Simulation summary

Crystal & Symmetry & System & Method & Mean O 1s BE (with core hole) [eV] & Span of 1s XPS binding energies over all oxygen sites [eV] \\
\hline
SmTaO4 & P2/c & - & r²SCAN, with a core hole & 527.87 & 0.36 \\
CuTaO3 & R-3c & element: O & r²SCAN, with a core hole & 530.24 & 0.00 \\
Sr19V12O49 & P3 & element: O & r²SCAN, with a core hole & 529.69 & 3.72 \\